{"formula": "Cs2BaCd2Se4", "sg": "C2/m, #12", "xc": "HSE06 hybrid DFT", "unit cell volume (18 atoms) [Å³]": 650.9}